Simulation summary

According to r2SCAN with HSE06 band edges, a vacancy on the F sublattice in MgBaF4 (Cmc21) (site 4a at 0 0.48 0.35) has a number of singly occupied orbitals in the +1 charge state of 0.00, a number of singly occupied orbitals in the 0 charge state of 1 and a number of singly occupied orbitals in the -1 charge state of 0.00.

At the r2SCAN with HSE06 band edges level, an interstitial Cu atom in WO3 (Pbcn) (remark: further charges may be stable) shows a number of singly occupied orbitals in the +3 charge state of 0.00, a number of singly occupied orbitals in the +2 charge state of 1 and a number of singly occupied orbitals in the +1 charge state of 0.00.

At the r2SCAN with HSE06 band edges level, N on Se's site in GeIrSe (P21) (site 2a at 0.34 0.26 0.94) (remark: further charges may be stable) shows a number of singly occupied orbitals in the 0 charge state of 1 and a number of singly occupied orbitals in the -1 charge state of 0.00.

According to r2SCAN with HSE06 band edges, a S substitutional on P in skutterudite IrP3 has a number of singly occupied orbitals in the 0 charge state of 1 and a number of singly occupied orbitals in the -1 charge state of 0.00.

At the r2SCAN with HSE06 band edges level, a N substitutional on Ge in ordered Sr0.5Ca1.5Ge (Pmc21) (site 2b at 0.5 0.15 0.28) shows a number of singly occupied orbitals in the +1 charge state of 0.00 and a number of singly occupied orbitals in the 0 charge state of 1.

At the r2SCAN+rVV10 with HSE06 band edges level, a Fe substitutional on Mg in Hg2MgS3 (Cmc21) (remark: further charges may be stable) shows a number of singly occupied orbitals in the +1 charge state of 5 and a number of singly occupied orbitals in the 0 charge state of 4.

According to r2SCAN with HSE06 band edges, Si on N's site in Hf2ON2 (P1) (site 1a at 0.74 0.49 0.95) (remark: further charges may be stable) has a number of singly occupied orbitals in the +3 charge state of 0.00, a number of singly occupied orbitals in the +1 charge state of 0.00, a number of singly occupied orbitals in the 0 charge state of 1 and a number of singly occupied orbitals in the -1 charge state of 0.00.

According to r2SCAN with HSE06 band edges, a vacancy on the Sr sublattice in AgSrAsO4 (Cmcm) (remark: further charges may be stable) has a number of singly occupied orbitals in the 0 charge state of 2, a number of singly occupied orbitals in the -1 charge state of 1 and a number of singly occupied orbitals in the -2 charge state of 0.00.

According to r2SCAN with HSE06 band edges, a Re substitutional on Mo in Mo3InLiO8 (P3m1) (remark: further charges may be stable) has a number of singly occupied orbitals in the +1 charge state of 0.00 and a number of singly occupied orbitals in the 0 charge state of 1.

At the r2SCAN with HSE06 band edges level, a Sn substitutional on In in In2ZnCu2S5 (Cm) (site 2a at 0.6 0 0.6) shows a number of singly occupied orbitals in the +1 charge state of 0.00 and a number of singly occupied orbitals in the 0 charge state of 1.

At the r2SCAN+rVV10 with HSE06 band edges level, a N substitutional on Se in In2Mg2Se5 (P-3m1) (site 2d at 1/3 2/3 0.82) (remark: further charges may be stable) shows a number of singly occupied orbitals in the 0 charge state of 1 and a number of singly occupied orbitals in the -1 charge state of 0.00.

According to r2SCAN with HSE06 band edges, a Ti substitutional on Ta in B-Ta2O5 has a number of singly occupied orbitals in the 0 charge state of 1, a number of singly occupied orbitals in the -1 charge state of 0.00 and a number of singly occupied orbitals in the -2 charge state of 1.

According to r2SCAN with HSE06 band edges, an O substitutional on P in anti-bixbyite Mg3P2 (site 24d at 0.27 0 0.25) has a number of singly occupied orbitals in the +1 charge state of 0.00 and a number of singly occupied orbitals in the 0 charge state of 1.

According to r2SCAN with HSE06 band edges, a vacancy on the Sc sublattice in Sc2CaO4 (Fd-3m) has a number of singly occupied orbitals in the +3 charge state of 0.00, a number of singly occupied orbitals in the +1 charge state of 0.00, a number of singly occupied orbitals in the -2 charge state of 1 and a number of singly occupied orbitals in the -3 charge state of 0.00.

At the r2SCAN with HSE06 band edges level, a vacancy on the Ba sublattice in GaSr2BaO4F (I4/mcm) shows a number of singly occupied orbitals in the 0 charge state of 0.00, a number of singly occupied orbitals in the -1 charge state of 1 and a number of singly occupied orbitals in the -2 charge state of 0.00.

At the r2SCAN with HSE06 band edges level, a N substitutional on O in TaGaSr2O6 (I4/m) (site 4e at 0 0 0.25) (remark: further charges may be stable) shows a number of singly occupied orbitals in the +3 charge state of 2, a number of singly occupied orbitals in the +2 charge state of 1, a number of singly occupied orbitals in the 0 charge state of 1 and a number of singly occupied orbitals in the -1 charge state of 0.00.

According to r2SCAN with HSE06 band edges, Mg on Al's site in InAlN2 (Pna21) (remark: further charges may be stable) has a number of singly occupied orbitals in the 0 charge state of 1 and a number of singly occupied orbitals in the -1 charge state of 0.00.

At the r2SCAN with HSE06 band edges level, a Cl substitutional on O in NbLuO4 (P2/c) (site 4g at 0.25 0.07 0.59) (remark: further charges may be stable) shows a number of singly occupied orbitals in the +1 charge state of 0.00 and a number of singly occupied orbitals in the 0 charge state of 1.

At the r2SCAN with HSE06 band edges level, a Cr substitutional on Sn in Sn3In4O12 (P1) (site 1a at 0.4 0.69 0.86) shows a number of singly occupied orbitals in the +2 charge state of 0.00, a number of singly occupied orbitals in the +1 charge state of 1, a number of singly occupied orbitals in the 0 charge state of 2 and a number of singly occupied orbitals in the -1 charge state of 3.

At the r2SCAN with HSE06 band edges level, Y on Ce's site in CeSiO4 (I41/amd) (remark: further charges may be stable) shows a number of singly occupied orbitals in the 0 charge state of 1 and a number of singly occupied orbitals in the -1 charge state of 0.00.

At the r2SCAN+rVV10 with HSE06 band edges level, an interstitial Cu atom in gray Se shows a number of singly occupied orbitals in the +1 charge state of 0.00, a number of singly occupied orbitals in the 0 charge state of 1, a number of singly occupied orbitals in the -1 charge state of 0.00 and a number of singly occupied orbitals in the -3 charge state of 0.00.

According to r2SCAN+rVV10 with HSE06 band edges, the Mg self-interstitial in ordered Mg0.75Zn0.25Se (P-43m) has a number of singly occupied orbitals in the +2 charge state of 0.00, a number of singly occupied orbitals in the +1 charge state of 1 and a number of singly occupied orbitals in the 0 charge state of 0.00.

According to r2SCAN+rVV10 with HSE06 band edges, Ge on P's site in In4AsP3 (P-43m) has a number of singly occupied orbitals in the 0 charge state of 1 and a number of singly occupied orbitals in the -1 charge state of 0.00.

At the r2SCAN with HSE06 band edges level, K on Ba's site in Ba4Ga2O7 (P21/c) (site 4e at 0.25 0.55 0.79) shows a number of singly occupied orbitals in the 0 charge state of 1 and a number of singly occupied orbitals in the -1 charge state of 0.00.

According to r2SCAN+rVV10 with HSE06 band edges, a N substitutional on Se in cristobalite-like GeSe2 (I-42d) (remark: further charges may be stable) has a number of singly occupied orbitals in the 0 charge state of 1 and a number of singly occupied orbitals in the -1 charge state of 0.00.

According to r2SCAN with HSE06 band edges, a Be substitutional on B in λ-PrBO3 has a number of singly occupied orbitals in the +1 charge state of 0.00, a number of singly occupied orbitals in the 0 charge state of 1 and a number of singly occupied orbitals in the -1 charge state of 0.00.

According to r2SCAN with HSE06 band edges, an O substitutional on N in pyrite-type GeN2 has a number of singly occupied orbitals in the +1 charge state of 0.00, a number of singly occupied orbitals in the 0 charge state of 1 and a number of singly occupied orbitals in the -1 charge state of 0.00.

At the r2SCAN with HSE06 band edges level, a vacancy on the H sublattice in K3ErSi3O10H2 (Pnma) shows a number of singly occupied orbitals in the +1 charge state of 0.00, a number of singly occupied orbitals in the 0 charge state of 1 and a number of singly occupied orbitals in the -1 charge state of 0.00.

According to r2SCAN with HSE06 band edges, a Fe substitutional on Ti in Ruddlesden–Popper Ti2Nd2O5S2 (remark: further charges may be stable) has a number of singly occupied orbitals in the -1 charge state of 5 and a number of singly occupied orbitals in the -2 charge state of 4.

At the r2SCAN with HSE06 band edges level, a Zr substitutional on Y in YCN2F (P21/m) shows a number of singly occupied orbitals in the +1 charge state of 0.00, a number of singly occupied orbitals in the 0 charge state of 1 and a number of singly occupied orbitals in the -1 charge state of 0.00.

According to r2SCAN with HSE06 band edges, a Fe substitutional on Li in LiSi2N3 (Cmc21) has a number of singly occupied orbitals in the +2 charge state of 5, a number of singly occupied orbitals in the +1 charge state of 4, a number of singly occupied orbitals in the 0 charge state of 3, a number of singly occupied orbitals in the -1 charge state of 2, a number of singly occupied orbitals in the -2 charge state of 1 and a number of singly occupied orbitals in the -3 charge state of 0.00.

According to r2SCAN with HSE06 band edges, interstitial Ti in Al4TiO8 (C2/m) (remark: further charges may be stable) has a number of singly occupied orbitals in the +4 charge state of 0.00, a number of singly occupied orbitals in the +3 charge state of 1 and a number of singly occupied orbitals in the +1 charge state of 1.